DFT results

At the r2SCAN level, CuZnSe2 (P3m1) shows a volume of the conventional unit cell of 85.72 Å³ and a number of formula units Z of 1.

According to r2SCAN+rVV10, K4TlLa3S8 (R-3m) has a cell volume V (hexagonal axes, 48 atoms) of 1338 Å³.